Q: What does BEEF-vdW give for calcium subnitride [R3̄m]?
A: The elastic stiffness constant C33 is 55.5 GPa, the elastic stiffness constant C44 is 3.5 GPa and the elastic stiffness constant C66 is 35.7 GPa.

Q: What does r2SCAN give for Ag2 Ca3 Sn4 [C2/m]?
A: The reflectance at 450 nm is 54 %, the reflectance at 550 nm is 47 %, the reflectance at 633 nm is 44 % and the reflectance at 650 nm is 43 %.

Task: estimate the r2SCAN result for Au4 Ca11 In9 [Cmmm].
Answer: mean Bader basin volume V_Bader of Ca 15.0 Å^3, mean Bader basin volume V_Bader of Au 31.8 Å^3 and mean Bader basin volume V_Bader of In 37.7 Å^3

Q: What does r²SCAN + spin-orbit coupling give for electrons in pyrochlore Lu2Ti2O7 [Fd-3m]?
A: The maximum PF/τ at room temperature is 8.1 ×10¹⁰ W/(m K² s), the maximum PF/τ at 600 K is 23 ×10¹⁰ W/(m K² s) and the maximum PF/τ at 900 K is 32 ×10¹⁰ W/(m K² s).

Q: What does optB86b-vdW give for Ni substituting for Rh in a sheet of RhSbS3 (1 in 8)?
A: The work function φ is 5.34 eV.

Task: estimate the PBEsol result for C4 P8 Si1 Sn1 [P4̄3m].
Answer: density of states within about 0.4 eV of the Fermi energy 0.622 states/eV per atom

Q: What does r²SCAN+rVV10 give for Cu1 Pa1 Te4 Tl1 [P2₁/m]?
A: The Tl 6s contribution to N(EF) in states per eV per Tl atom is 0.001, the Tl 6p contribution to N(EF) in states per eV per Tl atom is 0.013, the Cu 3d contribution to N(EF) in states per eV per Cu atom is 0.036, the Pa 6d contribution to N(EF) in states per eV per Pa atom is 0.048, the Pa 5f contribution to N(EF) in states per eV per Pa atom is 0.84 and the Te 5s contribution to N(EF) in states per eV per Te atom is 0.004.

Task: estimate the r2SCAN result for Cu1 Ga1 Ni1 Pd1 [I4̄m2].
Answer: per-atom electron population of the occupied Ni(3d) states 8.9, occupied Ni 3d band center relative to the Fermi level -1.58 eV, per-atom electron population of the occupied Pd(4d) states 9.3, occupied Pd 4d band center relative to the Fermi level -3.74 eV, per-atom electron population of the occupied Cu(3d) states 9.7 and occupied Cu 3d band center relative to the Fermi level -2.88 eV

Task: estimate the PBEsol result for Bi1 H2 Sr2 [I4/mmm] (cell parameters taken from Sr₂BiF₂).
Answer: min. optical phonon freq. at Γ (imag. as negative) 74.06 1/cm

Q: What does r2SCAN give for C1 Sc1 Ti2 Zn1 [P4/mmm]?
A: The nearest-neighbour Ti–C distance is 2.09 Å, the nearest-neighbour Sc–C distance is 2.20 Å and the nearest-neighbour Sc–Zn distance is 2.96 Å.

Q: What does r2SCAN give for O12 Re1 Y6 [R3̄]?
A: The ⟨μ_spin(Re)⟩ including induced moments is 1 Bohr magnetons.

Q: What does r²SCAN+rVV10 with HSE06 band edges give for the Li_Cd defect in Cd3 S2 Se1 [Fdd2] (16b position, fractional coordinates 0.01, 0.42, 0.51, optimal growth conditions for forming the defect) (remark: further charges may be stable)?
A: The ΔEf(q = +1) with the Fermi energy at the VBM is 1.30 eV, the ΔEf(q = 0) with the Fermi energy at the VBM is 1.13 eV and the ΔEf(q = -1) with the Fermi energy at the VBM is 1.41 eV.

Task: estimate the r2SCAN result for Ag5 Al1 Zn2 [I4/mmm] (cell parameters taken from MgAg₅Zn₂).
Answer: mean nearest-neighbor separation 2.782 Å and Al-site bond length averaged over the 14 nearest neighbours 2.966 Å

Task: estimate the BEEF-vdW result for F9 Ga1 Sc2 [P3̄m1] (-1.2% uniaxial deformation along [0001]) (remark: doubtful).
Answer: conduction-band effective mass 4.65 m0

Task: estimate the r²SCAN+rVV10 result for cubic Fe (110) on top of monoclinic Sc₂Si₂O₇ (010) (remark: this method failed a lab check: work of separation).
Answer: work of separation per unit area 1.40 J/m²

Task: estimate the r2SCAN result for Ga1 Pd5 Te1 [P4/mmm].
Answer: C_abs/V of a small sphere in water (400–700 nm) 17 μm²/μm³ and C_abs/V of a small sphere in water (700–1350 nm) 3.4 μm²/μm³

Task: estimate the HSE06 result for a (210) slab of cubic strontium zirconium trioxide [Pm3̄m] (terminated by a half-occupied layer of SrO, with ZrO₂ beneath, from the bulk band edges).
Answer: E_vac − E_CBM 0.50 eV

Q: What does r2SCAN give for Ca3 Cu1 N3 Ni2 [Cccm]?
A: The heat of formation is -0.72 eV/atom.

Task: estimate the PBEsol+DMFT result for Ni1 Pd2 [I4/mmm] (uniaxial ε_[001] = +3%, ε⊥ = 0).
Answer: maximum long-time d-shell magnetic moment in the paramagnetic phase 0.774 Bohr magnetons and largest instantaneous d-shell magnetic moment 1.064 Bohr magnetons

Q: What does r²SCAN+D3(BJ) give for a sheet of VPt2SSe5 [Cm] (1 layer)?
A: The mean nearest-neighbor separation is 2.430 Å, the distance between the outermost atomic planes is 3.130 Å, the length of lattice vector a is 3.597 Å and the unit cell dimension b is 18.18 Å.

Task: estimate the r2SCAN result for BaPd2PtIn4 [R-3m].
Answer: nearest-neighbour Pd–In distance 2.80 Å, nearest-neighbour Pt–In distance 2.82 Å and nearest-neighbour Ba–In distance 3.53 Å

Q: What does r2SCAN give for SrTiPd2Bi2 [I-42d]?
A: The heat of formation is -0.58 eV/atom.

Task: estimate the r²SCAN+rVV10 result for a (001) slab of arsenious oxide [P2₁] (As-terminated, with O, AsO and O beneath, from the bulk band edges).
Answer: E_vac − E_CBM 2.58 eV

Q: What does r2SCAN give for calcium pyroniobate [P1̄]?
A: The root mean square displacement (RMSD) of Ca along the crystallographic a axis at 298 K is 0.093 Å, the square root of the b-axis mean-square displacement of Ca at 298 K is 0.095 Å, the square root of the c-axis mean-square displacement (MSD) of Ca at 298 K is 0.091 Å, the root mean square displacement (RMSD) of Nb along the crystallographic a axis at 298 K is 0.076 Å, the square root of the b-axis mean-square displacement of Nb at 298 K is 0.078 Å and the square root of the c-axis mean-square displacement (MSD) of Nb at 298 K is 0.077 Å.

Q: What does r²SCAN+SOC give for Br3 Rb1 Zr1 [P6₃/mmc] (cell parameters taken from RbTiBr₃)?
A: The density of states within about 0.2 eV of the Fermi energy is 0.517 states/eV per atom.

Task: estimate the r²SCAN+rVV10 result for Ba2 Bi2 In2 Sb1 [C2/m].
Answer: occupied Sb 5p band center relative to the Fermi level -1.83 eV

Q: What does r²SCAN with HSE06 band edges give for the Tiᵢ defect in Cu2 Te3 Ti1 [C2/m] (remark: further charges may be stable)?
A: The (1+/2+) charge transition level above the VBM is 0.12 eV, the (1+/2+) charge transition level below the CBM is 0.27 eV, the (0/1+) charge transition level above the VBM is 0.26 eV and the (0/1+) charge transition level below the CBM is 0.14 eV.

Task: estimate the r²SCAN+U result for Ag5 Cu1 O8 [P1̄].
Answer: heat of formation -0.25 eV/atom

Task: estimate the isotropic Eliashberg theory in r²SCAN result for Ag2 Cs3 [C2/m] (spin-orbit: if heavy).
Answer: Tc from the isotropic Eliashberg equations using r2SCAN with any SOC correction applied 0.0 K

Q: What does r2SCAN give for rhombohedral neodymium aluminium borate (remark: 4f levels left out)?
A: The convex hull distance ΔE_hull is 0.0 meV per atom and the ρ_calc is 4.15 g cm⁻³.
Measurements on it find a density of 4.15 g/cm³ (huntite, from lattice constants).

Q: What does PBEsol+D3(BJ) give for CdGePAs [I212121] (remark: doubtful: it includes the strain energy of another functional's geometry)?
A: The heat of formation is -0.01 eV/atom.

Task: estimate the GW (G₀W₀@r²SCAN) result for La1 O12 Y7 [C2/c].
Answer: calculated energy band gap 6.03 eV